{"formula": "CsCl-type YRh", "xc": "PBE", "N(E) within ~0.2 eV of EF [states/eV per atom]": 0.552, "⟨vF⟩ [10⁵ m/s]": 4.814}
{"formula": "Al", "sg": "Fm-3m", "case": "+1% biaxial strain in the (110) plane, other dimensions held", "xc": "PBE", "calculated band-gap energy [eV]": 0.0, "expt.": "unstrained Al (Fm-3m): band gap 0 eV (a metal, no gap)"}
{"formula": "SrCaF4", "sg": "P-6", "xc": "r²SCAN", "net magnetization [Bohr magnetons per atom]": 0.0}
{"formula": "cubic dimagnesium germanide", "case": "substitutional copper on the magnesium site, sublattice concentration 1/32", "xc": "PBEsol", "remark": "doubtful", "substitution energy [eV]": 1.1}
{"formula": "VTaC2", "sg": "P-6m2", "xc": "PBEsol", "N(E) within ~0.2 eV of EF [states/eV per atom]": 0.549, "⟨vF⟩ [10⁵ m/s]": 4.608, "polarization-averaged intraband plasma energy [eV]": 5.469, "free-carrier plasma energy in the ab plane [eV]": 4.688, "Drude ħω_p (c-axis component) [eV]": 6.767, "direction-averaged ρλ [10⁻¹⁶ Ω m²]": 8.470}
{"formula": "scheelite-type sodium metaperiodate", "sg": "I41/a", "xc": "r²SCAN", "ρ_calc [g/cm3]": 4.27, "energy relative to the most stable decomposition products [meV/atom]": 102, "cohesive energy (E_coh) [eV per atom]": 2.99, "expt.": "density 4.17 g/cm³"}
{"formula": "NbS4", "sg": "C2/m", "xc": "HSEsol", "formation enthalpy [eV per atom]": -0.8}
{"formula": "Nb3TeI7", "sg": "P3m1", "case": "gap: G0W0, wavelength: 1064, thickness: 500", "xc": "r2SCAN+rVV10 with independent particles and G0W0's gap, where absorption reaches 1 per μm", "absorption onset (α = 1 μm⁻¹) [eV]": 1.20}
{"formula": "Ar4CsKTe", "sg": "P-6m2", "xc": "r²SCAN", "ρ_calc [g/cm3]": 2.68, "energy relative to the most stable decomposition products [meV/atom]": 143, "cohesive energy (E_coh) [eV per atom]": 0.96}
{"formula": "AlB2-type magnesium diboride", "case": "biaxial ε∥ = -1.6%, (11-20) plane", "xc": "PBEsol", "a-axis length [Å]": 3.031, "unit-cell parameter c [Å]": 3.436, "ρ_calc [g/cm3]": 2.763, "mean nearest-neighbor separation [Å]": 1.982, "shortest Mg–X distance (X in the first shell) [Å]": 2.442, "maximum first-shell Mg–neighbour separation r_max [Å]": 2.466, "expt.": "unstrained MgB2 (AlB2 type, P6/mmm): a = 3.083, c = 3.521 Å; unstrained MgB2 (hexagonal, P6/mmm): density 2.57 g/cm³ (298 K)"}
{"formula": "Ba2SeS3", "sg": "P1", "xc": "r2SCAN+rVV10", "volume per atom [Å3/atom]": 30}
{"formula": "Sr6N3ICl2", "sg": "P-3m1", "xc": "r²SCAN", "ρ_calc [g/cm3]": 4.35, "energy relative to the most stable decomposition products [meV/atom]": 4, "cohesive energy (E_coh) [eV per atom]": 3.97}